Simulation summary

Q: What does r²SCAN with spin–orbit coupling give for Mn3Zr3S8 (R-3m)?
A: The spin magnetisation is 0.14 T.

Q: What does r2SCAN give for Pd7Ag4 (C2/m)?
A: The density of states within about 0.4 eV of the Fermi level is 0.898 states/eV per atom.

Task: estimate the r2SCAN result for TlAsF6 (R-3).
Answer: mean phonon frequency (Tl) 41 cm-1, mean phonon frequency (As) 344 cm-1 and mean phonon frequency (F) 338 cm-1

Q: What does r2SCAN give for Fe2Be (I4/mcm)?
A: The largest atomic moment is 2.67 μB, the magnetisation is 1.87 T, the size of the spin polarisation at Fermi level is 34 % and the lead of parallel spins over the best other order is 178 meV per magnetic atom.

Q: What does r²SCAN+rVV10 give for Sr3OTe2 (C2/c)?
A: The mean Bader basin volume (Sr) is 20.3 Å³, the mean Bader basin volume (O) is 19.2 Å³ and the mean Bader basin volume (Te) is 54.5 Å³.

Task: estimate the LAK result for rock-salt GaTe.
Answer: computed band gap 0.00 eV
In the lab, GaTe (layered, C2/m) shows a band gap of 1.8 eV (0 K).

Task: estimate the r²SCAN+U result for LiGaCrO4 (C2/c).
Answer: energy of formation -2.14 eV/atom

Q: What does r2SCAN give for YTiZn4 (F-43m)?
A: The unscreened plasma energy of free electrons is 4.26 eV, the lowest plasmon is 13.86 eV, the plasmonic quality −ε1/ε2 at 633 nm is 0.14, the sunlight absorbed by an opaque piece is 42 %, the daylight through a 10 nm film is 32 % and the mean interband ε2 from 800 to 2500 nm is 36.

Task: estimate the r2SCAN result for YCrSe3 (Pnma).
Answer: net moment 0.00 μB/atom

Q: What does HSE06 give for PdPt2PTe (P21/m) (remark: doubtful: it includes the strain energy of another functional's geometry)?
A: The energy of formation is -0.42 eV/atom.

Task: estimate the r2SCAN result for WCu4Al3 (I4/mmm).
Answer: lowest optical phonon at the zone centre (negative if imaginary) 123.8 cm⁻¹

Q: What does PBEsol give for Ca4Pd5P5 (Cmcm)?
A: The phonon-limited resistivity at 300 K is 48.0 μΩ cm.

Q: What does r²SCAN+rVV10 give for La2O3(0001) [P-3m1] covered by WSi2(110) [I4/mmm] (remark: this method failed a lab check: work of separation)?
A: The work of separation is 1.15 J/m².

Q: What does r²SCAN+rVV10 shifted to the HSE06 gap give for Tm2CBrCl (P3m1) (remark: 4f levels left out)?
A: The computed onset above band gap is 0.13 eV, the onset of direct absorption at 10 per μm is 1.77 eV, the direct absorption at 589 nm is 20 per μm and the efficiency of an ideal solar cell 0.5 μm thick by direct absorption is 25.8 %.

Q: What does r²SCAN with spin–orbit coupling give for ZrTiSe3 (C2/m)?
A: The orbital moments (spins along b, Ti) is -0.020 μB.

Task: estimate the r²SCAN+rVV10 with HSE06 band edges result for the Ag(110) [Fm-3m]/SnO2(100) [P42/mnm] interface, coincidence cell 2 (remark: this method failed a lab check: a barrier's change between two metals on one substrate).
Answer: electron barrier -0.377 eV and hole barrier 3.23 eV
Experiment gives Ag on SnO2 a Schottky barrier for electrons of 0.65 eV (298 K, photoresponse).

Task: estimate the r²SCAN+rVV10 with HSE06 band edges result for a Ge-for-As substitution in Rb2AgAs3Se6 (P21/c) (site 4e at 0.34 0.54 0.37, in the growth that favours it most).
Answer: formation energy with Fermi level at valence band top (charge +1) 0.46 eV, formation energy with Fermi level at valence band top (charge 0) 0.80 eV and formation energy with Fermi level at valence band top (charge -1) 1.65 eV

Q: What does r2SCAN give for YSiF7 (P21/c)?
A: The elastic constant (C11) is 148 GPa, the elastic constant (C12) is 43.6 GPa, the elastic constant (C13) is 56.1 GPa, the elastic constant (C22) is 91.2 GPa, the elastic constant (C23) is 46.0 GPa and the elastic constant (C33) is 134 GPa.

Q: What does r2SCAN give for the (101) surface of AgCuCdSiSe4 (I-4) (ending in half a plane of Cd over Se, from the bulk band edges)?
A: The surface electron affinity is 4.47 eV.

Q: What does r²SCAN+rVV10 give for glassy Si0.73Ge0.27O2 (remark: a learned potential made the glass; the cells have voids)?
A: The Cahill-Pohl minimum thermal conductivity at 300 K is 0.93 W/(m K), the Cahill-Pohl minimum thermal conductivity at high temperature is 1.0 W/(m K), the longitudinal speed of sound is 5.25 km/s and the transverse speed of sound is 3.16 km/s.

Task: estimate the r2SCAN result for NdPd2O4 (I41/a).
Answer: shear modulus 47.0 GPa, Young's modulus 129 GPa, Poisson ratio 0.37, density 7.96 g/cm³, hydrostatic bulk modulus 157 GPa and universal anisotropy index 3.2

Q: What does r2SCAN give for HfMn6Ga6 (Imm2)?
A: The elastic constant (C11) is 245 GPa, the elastic constant (C12) is 45.4 GPa, the elastic constant (C13) is 41.8 GPa, the elastic constant (C22) is 181 GPa, the elastic constant (C23) is 42.8 GPa and the elastic constant (C33) is 162 GPa.

Task: estimate the r2SCAN result for Sc2In3 (P4/m).
Answer: elastic constant (C11) 117 GPa, elastic constant (C12) 38.0 GPa, elastic constant (C13) 50.1 GPa, elastic constant (C33) 109 GPa, elastic constant (C44) 51.2 GPa and elastic constant (C66) 43.1 GPa

Task: estimate the r2SCAN result for PbTaSe2 (P-6m2).
Answer: colour CIELAB (L*) 67, colour CIELAB (a*) 4, colour CIELAB (b*) -2 and colour CIELAB (C*) 5